1. Pd(SO4)2 (C2/m, no. 12), free carriers (electrons): HSE06 with spin–orbit coupling highest power factor over relaxation time (300 K) 6.7 ×10¹⁰ W/(m K² s), highest power factor over relaxation time (600 K) 12 ×10¹⁰ W/(m K² s), highest power factor over relaxation time (900 K) 13 ×10¹⁰ W/(m K² s)
2. Bi6TiO8(PO4)2 (C2, no. 5), p-type transport: HSE06 with spin–orbit coupling highest power factor over relaxation time (300 K) 12 ×10¹⁰ W/(m K² s), highest power factor over relaxation time (600 K) 18 ×10¹⁰ W/(m K² s), highest power factor over relaxation time (900 K) 21 ×10¹⁰ W/(m K² s)